Simulation summary

B2TeS2 (space group P1, triclinic) was studied in r2SCAN+rVV10, where its unit cell volume equals 1135 Å³ and its number of formula units Z equals 12.
Within HSE06, Mg3N2 (space group P-3m1, trigonal) is found to have a unit cell volume (5 atoms) of 56.90 Å³ and a volume per atom of 11.38 Å³.
Within r2SCAN+rVV10, PaF5 (space group Cmcm, orthorhombic) is found to have a unit cell volume of 330.5 Å³, a number of atoms in the cell of 24 and a volume per atom of 13.77 Å³.
Within PET-OMat-S (machine-learned potential), Ga2In3N5 (space group R3m, rhombohedral) is found to have a unit cell volume (hexagonal axes) of 430.7 Å³ and a number of formula units Z of 3.
BeMgF4 (space group P6_222, hexagonal) was studied in r2SCAN, where its unit cell volume equals 210.6 Å³, its number of atoms in the cell equals 18 and its volume per atom equals 11.70 Å³.
Within r2SCAN, CuAl3 (space group Pm-3m, cubic) is found to have a unit cell volume (4 atoms) of 58.66 Å³.
Within PBEsol, GdLuO3 (space group Pnma) is found to have a unit cell volume (20 atoms) of 270.4 Å³.
Cd2PCl (space group P3m1, trigonal) was studied in PBE+D3(BJ), where its unit cell volume equals 110.7 Å³ and its number of atoms in the cell equals 4.
Within HSE06, NbZnLaSrO6 (space group P2_1, monoclinic) is found to have a unit cell volume of 256.0 Å³ and a number of atoms in the cell of 20.
IrPdGe (space group P6_3/mmc, hexagonal) was studied in MACE-MPA-0 (machine-learned potential), where its unit cell volume equals 87.95 Å³ and its number of atoms in the cell equals 6.
In6SnO14H7 (space group P1, triclinic) was studied in r2SCAN, where its unit cell volume (56 atoms) equals 567.3 Å³.
Within LDA, Ga2Hf (space group Cmcm, orthorhombic) is found to have a unit cell volume (Z = 4) of 202.7 Å³ and a volume per atom of 16.89 Å³.
Within WC, Cd4MgAgLa (space group P4/mmm, tetragonal) is found to have a unit cell volume (Z = 1) of 170.1 Å³.
Ag (space group Fm-3m) was studied in r2SCAN, where its unit cell volume equals 69.15 Å³, its number of atoms in the cell equals 4 and its volume per atom equals 17.29 Å³.
Cu3In2YO6 (space group C2/m, monoclinic) was studied in PET-OMAD-S (machine-learned potential), where its unit cell volume (24 atoms) equals 339.2 Å³.
Within r2SCAN, TlTiS2 (space group P63/mmc) is found to have a unit cell volume (Z = 2) of 182.1 Å³.